- Pd2PtCu3 [Cmmm]: DFT (r2SCAN) distance to the convex hull 16 meV per atom, cohesive energy per atom 4.39 eV atom⁻¹, total density of states (TDOS) at E_F 0.55 per eV per atom, band value of the electronic specific heat coefficient 7.80 mJ/(mol K²), mass per unit volume 12.44 g/cm³, spin-orbit-corrected formation energy per atom -0.123 eV atom⁻¹
- Cu5Si2Te7 [C2]: r²SCAN+rVV10 distance to the convex hull 2 meV per atom, cohesive energy per atom 3.53 eV atom⁻¹, total density of states (TDOS) at E_F 0.32 per eV per atom, band value of the electronic specific heat coefficient 10.6 mJ/(mol K²), mass per unit volume 5.92 g/cm³, spin-orbit-corrected formation energy per atom -0.105 eV atom⁻¹
- La2Au3Ga [Pmm2]: DFT (r2SCAN) distance to the convex hull 0.0 meV per atom, cohesive energy per atom 4.39 eV atom⁻¹, total density of states (TDOS) at E_F 0.58 per eV per atom, band value of the electronic specific heat coefficient 8.22 mJ/(mol K²), mass per unit volume 10.86 g/cm³, spin-orbit-corrected formation energy per atom -0.918 eV atom⁻¹
- LaGaAl2 [Amm2]: DFT (r2SCAN) distance to the convex hull 29 meV per atom, cohesive energy per atom 4.03 eV atom⁻¹, total density of states (TDOS) at E_F 0.32 per eV per atom, band value of the electronic specific heat coefficient 2.96 mJ/(mol K²), mass per unit volume 4.93 g/cm³
- FePd3Al4 [P4/mmm]: DFT (r2SCAN) distance to the convex hull 36 meV per atom, cohesive energy per atom 4.64 eV atom⁻¹, total density of states (TDOS) at E_F 0.35 per eV per atom, band value of the electronic specific heat coefficient 6.56 mJ/(mol K²), mass per unit volume 7.34 g/cm³
- Zr10In3Bi3 [P-62m]: DFT (r2SCAN) distance to the convex hull 0.0 meV per atom, cohesive energy per atom 4.86 eV atom⁻¹, total density of states (TDOS) at E_F 0.54 per eV per atom, band value of the electronic specific heat coefficient 20.5 mJ/(mol K²), mass per unit volume 8.38 g/cm³, spin-orbit-corrected formation energy per atom -0.412 eV atom⁻¹
- La14YMg [Amm2]: DFT (r2SCAN) distance to the convex hull 29 meV per atom, cohesive energy per atom 3.80 eV atom⁻¹, total density of states (TDOS) at E_F 1.22 per eV per atom, band value of the electronic specific heat coefficient 46.1 mJ/(mol K²), mass per unit volume 5.90 g/cm³
- VMnIr2 [Pmm2]: DFT (r2SCAN) distance to the convex hull 70 meV per atom, cohesive energy per atom 6.01 eV atom⁻¹, total density of states (TDOS) at E_F 0.66 per eV per atom, band value of the electronic specific heat coefficient 6.20 mJ/(mol K²), mass per unit volume 14.99 g/cm³, spin-orbit-corrected formation energy per atom -0.471 eV atom⁻¹
- Ti6InC [R-3]: DFT (r2SCAN) distance to the convex hull 80 meV per atom, cohesive energy per atom 5.09 eV atom⁻¹, total density of states (TDOS) at E_F 0.70 per eV per atom, band value of the electronic specific heat coefficient 13.12 mJ/(mol K²), mass per unit volume 5.26 g/cm³
- Zr2Ru4Ga3 [C2/m]: DFT (r2SCAN) distance to the convex hull 65 meV per atom, cohesive energy per atom 5.55 eV atom⁻¹, total density of states (TDOS) at E_F 0.39 per eV per atom, band value of the electronic specific heat coefficient 8.19 mJ/(mol K²), mass per unit volume 9.49 g/cm³
- NpPuN3 [C2/m]: DFT (r2SCAN) distance to the convex hull 88 meV per atom, cohesive energy per atom 5.77 eV atom⁻¹, total density of states (TDOS) at E_F 0.43 per eV per atom, band value of the electronic specific heat coefficient 5.00 mJ/(mol K²), mass per unit volume 11.36 g/cm³, spin-orbit-corrected formation energy per atom -1.443 eV atom⁻¹
- Ca3Mg2Al [Cmmm]: DFT (r2SCAN) distance to the convex hull 43 meV per atom, cohesive energy per atom 2.34 eV atom⁻¹, total density of states (TDOS) at E_F 0.64 per eV per atom, band value of the electronic specific heat coefficient 9.12 mJ/(mol K²), mass per unit volume 1.86 g/cm³
- RhPt3B2 [Pm]: DFT (r2SCAN) distance to the convex hull 24 meV per atom, cohesive energy per atom 6.12 eV atom⁻¹, total density of states (TDOS) at E_F 0.30 per eV per atom, band value of the electronic specific heat coefficient 4.26 mJ/(mol K²), mass per unit volume 15.4 g/cm³, spin-orbit-corrected formation energy per atom -0.276 eV atom⁻¹
- Sc4Hf2C3S3 [C2/c]: DFT (r2SCAN) distance to the convex hull 54 meV per atom, cohesive energy per atom 6.60 eV atom⁻¹, total density of states (TDOS) at E_F 0.28 per eV per atom, band value of the electronic specific heat coefficient 7.9 mJ/(mol K²), mass per unit volume 6.12 g/cm³, spin-orbit-corrected formation energy per atom -1.552 eV atom⁻¹
- La5Ga2Sb [I4/mcm]: DFT (r2SCAN) distance to the convex hull 9 meV per atom, cohesive energy per atom 4.25 eV atom⁻¹, total density of states (TDOS) at E_F 0.77 per eV per atom, band value of the electronic specific heat coefficient 14.48 mJ/(mol K²), mass per unit volume 6.41 g/cm³, spin-orbit-corrected formation energy per atom -0.763 eV atom⁻¹
- Hf5CoRu4 [P4/mmm]: DFT (r2SCAN) distance to the convex hull 12 meV per atom, cohesive energy per atom 6.93 eV atom⁻¹, total density of states (TDOS) at E_F 0.31 per eV per atom, band value of the electronic specific heat coefficient 7.4 mJ/(mol K²), mass per unit volume 13.49 g/cm³, spin-orbit-corrected formation energy per atom -0.771 eV atom⁻¹
- Nb4ZnGe [P4/mcc]: DFT (r2SCAN) distance to the convex hull 74 meV per atom, cohesive energy per atom 5.42 eV atom⁻¹, total density of states (TDOS) at E_F 0.58 per eV per atom, band value of the electronic specific heat coefficient 8.22 mJ/(mol K²), mass per unit volume 8.36 g/cm³
- La2Rh3Sn [R-3m]: DFT (r2SCAN) distance to the convex hull 18 meV per atom, cohesive energy per atom 5.39 eV atom⁻¹, total density of states (TDOS) at E_F 0.50 per eV per atom, band value of the electronic specific heat coefficient 7.08 mJ/(mol K²), mass per unit volume 9.53 g/cm³, spin-orbit-corrected formation energy per atom -0.814 eV atom⁻¹
- ScZr2 [P6/mmm]: DFT (r2SCAN) distance to the convex hull 11 meV per atom, cohesive energy per atom 5.14 eV atom⁻¹, total density of states (TDOS) at E_F 1.04 per eV per atom, band value of the electronic specific heat coefficient 7.35 mJ/(mol K²), mass per unit volume 5.47 g/cm³
- Sc2MoMn5B2 [P4/mbm]: DFT (r2SCAN) distance to the convex hull 112 meV per atom, cohesive energy per atom 4.44 eV atom⁻¹, total density of states (TDOS) at E_F 0.52 per eV per atom, band value of the electronic specific heat coefficient 12.3 mJ/(mol K²), mass per unit volume 6.16 g/cm³
- LaIr3Zn2 [P6/mmm]: DFT (r2SCAN) distance to the convex hull 37 meV per atom, cohesive energy per atom 5.22 eV atom⁻¹, total density of states (TDOS) at E_F 0.64 per eV per atom, band value of the electronic specific heat coefficient 9.06 mJ/(mol K²), mass per unit volume 13.46 g/cm³, spin-orbit-corrected formation energy per atom -0.519 eV atom⁻¹
- La2ScGa2 [C2/m]: DFT (r2SCAN) distance to the convex hull 32 meV per atom, cohesive energy per atom 4.09 eV atom⁻¹, total density of states (TDOS) at E_F 0.66 per eV per atom, band value of the electronic specific heat coefficient 7.80 mJ/(mol K²), mass per unit volume 5.60 g/cm³
- FeThBr [P-3m1]: r²SCAN+rVV10 distance to the convex hull 0.0 meV per atom, cohesive energy per atom 5.10 eV atom⁻¹, total density of states (TDOS) at E_F 0.34 per eV per atom, band value of the electronic specific heat coefficient 2.40 mJ/(mol K²), mass per unit volume 7.73 g/cm³, spin-orbit-corrected formation energy per atom -0.847 eV atom⁻¹
- Li3CeTh2Se6 [C2/m]: DFT (r2SCAN) distance to the convex hull 72 meV per atom, cohesive energy per atom 4.74 eV atom⁻¹, total density of states (TDOS) at E_F 0.62 per eV per atom, band value of the electronic specific heat coefficient 17.4 mJ/(mol K²), mass per unit volume 6.17 g/cm³, spin-orbit-corrected formation energy per atom -1.755 eV atom⁻¹